Q: What does rVV10 give for Cr2(SO4)3 [R-3]?
A: The spin moment of chromium is 2.35 μB.